formula  space group  theory  result
Ga4Al2AsP5  P1  PBEsol+D3  volume of the conventional unit cell (Z = 1) 247.9 Å³; volume per atom 20.66 Å³
NaCl-type copper monochloride  -  PET-MAD-S 1.6 (machine-learned potential)  cell volume (8 atoms) 130.3 Å³
LiTlPuBr6  P-31c, trigonal  r²SCAN+rVV10  conventional cell volume 606.4 Å³; number of atoms in the cell 18
Cs2TeSeS4  P1, triclinic  HSE06 hybrid DFT  unit-cell volume 283.8 Å³; number of atoms in the cell 8
Pd4Sn  Cmmm, orthorhombic  r2SCAN meta-GGA  unit cell volume 173.9 Å³; number of formula units Z 2
HfZrSi2O8  I-4m2, tetragonal  r2SCAN meta-GGA  unit cell volume 260.7 Å³; number of formula units Z 2
1T-platinum disulphide  -  DFT (PBEsol)  unit-cell volume (3 atoms) 52.95 Å³; volume per atom 17.65 Å³
YMn6NiO12  C2/m, monoclinic  PBE+U  unit-cell volume (40 atoms) 420.0 Å³; volume per atom 10.50 Å³